DFT results

Task: estimate the SCAN result for Cr2AlC MAX phase (P63/mmc).
Answer: spin magnetic moment μ_S on the chromium atom 1.29 Bohr magnetons and spin magnetic moment μ_S on the carbon atom 0.10 Bohr magnetons

Task: estimate the HSE06+D3 result for spinel Cr2ZnSe4 (remark: D3 may have made this false).
Answer: spin magnetic moment μ_S on the chromium atom 2.94 Bohr magnetons
In experiments on Cr2ZnSe4 (Fd-3m), the ordered moment is 3 μB (for Cr, 4.2 K).

Q: What does revTPSS give for Cr23C6 (Fm-3m, #225)?
A: The spin magnetic moment μ_S on the chromium atom is 0.00 Bohr magnetons.